Simulation summary

According to r2SCAN+rVV10, C6H4N2S3 (space group Cc) has a cell volume V (Z = 4) of 756.0 Å³ and a volume per atom of 12.60 Å³.

According to HSEsol, CsLuI4 (space group I4_1/a) has a cell volume V of 1217 Å³, a number of formula units Z of 4 and a volume per atom of 50.69 Å³.

According to DFT (LDA), HgCdSeTe (space group R3m) has a cell volume V (hexagonal axes) of 362.3 Å³ and a number of formula units Z of 3.

At the DFT-PBEsol level, CaIrInH6 (space group F-43m) shows a cell volume V of 408.6 Å³, a number of formula units Z of 4 and a volume per atom of 11.35 Å³.

At the DFT-PBEsol level, NiSi (space group Pmmn) shows a cell volume V of 45.20 Å³, a number of atoms in the cell of 4 and a volume per atom of 11.30 Å³.

At the HSE06+D3 level, Hf3S3Se2Te (space group Cm) shows a cell volume V of 455.2 Å³, a number of atoms in the cell of 18 and a volume per atom of 25.29 Å³.

According to DFT (LDA), Sn2SSe3 (space group P3m1) has a cell volume V of 143.7 Å³ and a number of atoms in the cell of 6.

At the r2SCAN+U level, MnO (space group Iba2) shows a cell volume V (Z = 16) of 445.4 Å³.

At the DFT-PBEsol level, Zr3HfO8 (space group P-43m) shows a cell volume V of 131.3 Å³, a number of atoms in the cell of 12 and a volume per atom of 10.94 Å³.

According to DFT-HSE06, Hf2N2Se (space group P6_3/mmc) has a cell volume V (10 atoms) of 149.1 Å³ and a volume per atom of 14.91 Å³.

According to PET-OMat-S (machine-learned potential), NiCu2Sn2 (space group P-6m2) has a cell volume V (Z = 1) of 83.63 Å³.

According to DFT-r2SCAN, HgIn2Te4 (space group I-42m) has a cell volume V (Z = 2) of 504.4 Å³ and a volume per atom of 36.03 Å³.

At the RPBE level, CuMnO2 (space group C2/m) shows a cell volume V of 99.36 Å³ and a number of formula units Z of 2.

According to DFT-r2SCAN, MgYAg2 (space group P6_3/mmc) has a cell volume V (Z = 2) of 173.8 Å³.

According to DFT-HSE06, tetragonal zircon BiVO4 has a cell volume V (Z = 4) of 342.5 Å³.

According to DFT-r2SCAN, Sr2Al3Ge (space group R-3m) has a cell volume V (hexagonal axes) of 412.4 Å³ and a number of formula units Z of 3.